Calculated properties

We ran PET-OMat-S (machine-learned potential) on HfZr3Au2 (P4mm) and found that its unit cell volume is 126.6 Å³, its number of atoms in the cell is 6 and its volume per atom is 21.10 Å³.
When MnNi3 (P63/mmc) is calculated with DFT (r2SCAN), the unit cell volume (8 atoms) is 89.92 Å³.
When trigonal Cd<sub>2</sub>Pb<sub>3</sub>SnS<sub>6</sub> (P3m1) is calculated with DFT (PBEsol), the unit cell volume is 279.0 Å³ and the number of atoms in the cell is 12.
When rhombohedral bismuth (R-3m) is calculated with PET-OMAD-S (machine-learned potential), the unit cell volume (hexagonal axes) is 206.5 Å³ and the number of atoms in the cell is 6.
We ran DFT (r2SCAN) on cubic V<sub>3</sub>Ir (Fm-3m) and found that its unit cell volume is 212.4 Å³, its number of atoms in the cell is 16 and its volume per atom is 13.28 Å³.
When CsSrCO3F (P-6m2) is calculated with DFT (r2SCAN), the unit cell volume (7 atoms) is 123.2 Å³.
We ran r2SCAN+rVV10 on C14 Laves phase TiCr<sub>2</sub> and found that its unit cell volume (Z = 4) is 157.8 Å³ and its volume per atom is 13.15 Å³.
When orthorhombic Ta<sub>4</sub>Mo<sub>3</sub>Ir (Pmmm) is calculated with DFT (PBEsol), the unit cell volume is 129.5 Å³ and the number of atoms in the cell is 8.
When tetragonal In<sub>5</sub>As<sub>4</sub>Sb (I-4m2) is calculated with GFN1-xTB (tight binding), the unit cell volume is 588.1 Å³ and the number of formula units Z is 2.
When trigonal MgCd<sub>2</sub>O<sub>3</sub> (P3m1) is calculated with MACE-MPA-0 (machine-learned potential), the unit cell volume is 92.11 Å³ and the number of atoms in the cell is 6.
We ran optPBE-vdW on tetragonal NaMg<sub>4</sub>PAs<sub>2</sub> (P4/mmm) and found that its unit cell volume is 190.7 Å³, its number of atoms in the cell is 8 and its volume per atom is 23.83 Å³.
When HfTiN2 (P4/mmm) is calculated with DFT (PBEsol), the unit cell volume is 41.80 Å³ and the number of formula units Z is 1.
When Al3SbO6 (P-3) is calculated with r2SCAN+rVV10, the unit cell volume (Z = 2) is 222.4 Å³.
When Gd3Mg4Ag2 (P-6) is calculated with DFT (PBE), the unit cell volume (9 atoms) is 228.6 Å³.
When CdAl2O4 (Imma) is calculated with MACE-MPA-0 (machine-learned potential), the unit cell volume (Z = 4) is 305.6 Å³ and the volume per atom is 10.92 Å³.
When rock-salt zinc(II) selenide is calculated with DFT (PBE), the unit cell volume is 155.1 Å³ and the number of atoms in the cell is 8.
We ran DFT (r2SCAN) on monoclinic AgPdF<sub>4</sub> (C2/c) and found that its unit cell volume is 339.8 Å³ and its number of atoms in the cell is 24.
When orthorhombic CdSbAs (Pna2<sub>1</sub>) is calculated with DFT (r2SCAN), the unit cell volume is 380.6 Å³, the number of atoms in the cell is 12 and the volume per atom is 31.72 Å³.
When trigonal Ga<sub>3</sub>ScAl<sub>2</sub>N<sub>6</sub> (P31m) is calculated with PET-MAD-S 1.6 (machine-learned potential), the unit cell volume (Z = 1) is 137.8 Å³.
When orthorhombic RuNb<sub>3</sub>O<sub>8</sub> (Immm) is calculated with DFT (r2SCAN), the unit cell volume (Z = 2) is 276.7 Å³.
We ran DFT (PBE) on D019 Ti<sub>3</sub>In and found that its unit cell volume (Z = 2) is 145.5 Å³ and its volume per atom is 18.19 Å³.
When orthorhombic lanthanum tantalate is calculated with DFT (r2SCAN), the unit cell volume is 328.3 Å³ and the number of formula units Z is 4.
We ran r2SCAN+rVV10 on tetragonal calcium metatantalate (CaTa<sub>2</sub>O<sub>6</sub>) (P4/mmm) and found that its unit cell volume (9 atoms) is 120.0 Å³ and its volume per atom is 13.34 Å³.
We ran DFT (r2SCAN) on tetragonal Th<sub>4</sub>MnFe<sub>3</sub>Si<sub>4</sub> (P-42m) and found that its unit cell volume is 234.0 Å³ and its number of formula units Z is 1.